First-principles data

* monoclinic TiCuAl₅ (Cm, monoclinic): DFT-PBEsol conventional cell volume 216.7 Å³, number of formula units Z 2
* orthorhombic RuTeSe (Pmn2₁, orthorhombic): DFT-PBEsol conventional cell volume 121.3 Å³, number of formula units Z 2, volume per atom 20.21 Å³
* tetragonal Ru₃Ag₂Cu₂ (I4mm, tetragonal): DFT-PBEsol conventional cell volume 193.3 Å³, number of atoms in the cell 14
* monoclinic Cs₂PbI₄ (C2/m, monoclinic): DFT-PBEsol conventional cell volume (Z = 2) 646.0 Å³